Calculated properties

r²SCAN gives CaBeSi [P4/nmm] a volume of 18.1 Å³/atom.

r2SCAN+rVV10 gives Pb4Bi2O7 [Fmm2] a net moment of 0.00 μB/atom.

G0W0 with spin-orbit coupling gives Pb(IO3)F [#29] a calculated band gap of 4.95 eV.

r2SCAN+U gives smithsonite (zinc carbonate) [#167] a calculated band gap of 4.41 eV.

AM05 gives Nb2SC MAX phase [#194] a volume of 13.5 Å³/atom.

r²SCAN gives BaAg [#62] a calculated band gap of 0.00 eV.

PBEsol predicts that LaCu2 [#191] (in the unit cell of LaGa2) has a bulk modulus of 42 GPa.

r2SCAN+rVV10 predicts that La2Os2Be2I [#139] has a density of 8.42 g/cm³, a cohesive energy of 5.56 eV/atom and a states at Fermi level of 0.34 per eV per atom.